Within DFT-r2SCAN, monoclinic Ti3NbO8 (C2/m) is found to have a mean density of states in a window of roughly ±0.4 eV centred on EF of 0.489 states/eV per atom.
Within r2SCAN with HSE06 band edges, fluorine incorporated on the oxygen sublattice in γ-TeO2 (site 4a at 0.17 0.25 0.22, in the growth that favours it most) is found to have a defect formation energy at the valence band maximum (q = +1) of -1.77 eV, a defect formation energy at the valence band maximum (q = 0) of 1.27 eV and a defect formation energy at the valence band maximum (q = -1) of 3.73 eV.
Within DFT-HSE06, triclinic C4H10Cl3N2O2U (P-1) is found to have a calculated energy band gap of 3.1 eV.
ZrMo2SiC4 (P3m1) (+1% biaxial strain in the (10-10) plane, other dimensions held) was studied in PET-OMat-S (machine-learned potential) (remark: without LO-TO splitting), where its highest optical phonon frequency at Γ equals 715 cm^-1.
Within r2SCAN+rVV10, monoclinic SrKGeCl5 (C2/c) is found to have a VBM-referenced center of mass of the occupied Cl 3p partial DOS of -2.05 eV.
Sc4MgGa5 (P4/mmm) was studied in DFT-r2SCAN, where its reflectance at 450 nm equals 58 %, its reflectance at 550 nm equals 58 %, its reflectance at 633 nm equals 61 % and its reflectance at 650 nm equals 61 %.
hexagonal SnAl2Au2 (P63/mmc) was studied in DFT-r2SCAN, where its principal EFG component Vzz at the Al site equals -0.67 ×10²¹ V/m², its Al quadrupolar asymmetry parameter ηQ equals 0.00, its Al quadrupolar coupling constant CQ (absolute value) equals 2.37 MHz, its frequency of the uppermost Al NQR line equals 0.711 MHz, its principal EFG component Vzz at the Sn site equals 9.44 ×10²¹ V/m² and its Sn quadrupolar asymmetry parameter ηQ equals 0.00.
trigonal PuCaKCl6 (P-31c) was studied in r2SCAN+rVV10 shifted to the HSE06 gap, where its photon energy at which the direct absorption coefficient reaches 1 μm⁻¹ equals 6.00 eV, its calculated absorption edge offset above Eg equals 2.32 eV, its photon energy at which the direct absorption coefficient reaches 10 μm⁻¹ equals 6.29 eV, its direct contribution to the absorption coefficient at 589 nm equals 0.00 per μm and its ideal solar cell efficiency for a 0.5 μm thick absorber with direct absorption only equals 0.0 %.
triclinic TiMnNaS3 (P-1) was studied in DFT-r2SCAN, where its energy above the convex hull equals 91 meV atom⁻¹, its cohesive energy (E_coh) equals 4.32 eV atom⁻¹ and its D_calc equals 3.11 g/cm³.
monoclinic Al2Se5 (C2/m) (-3% uniaxial strain along [010], other dimensions held) was studied in r2SCAN+D3(BJ), where its strain energy equals 7.395 meV atom⁻¹ and its axial stress under uniaxial loading (tensile positive) equals -3.275 GPa.
Within HSE06+D3, tetragonal AlKTe2 (I-42d) is found to have a net spin moment of 0.0 μB/atom.
Within r2SCAN+U, triclinic V3UO10 (100) (P-1) (2 O termination above O) is found to have an E_surf of 0.7 J/m2.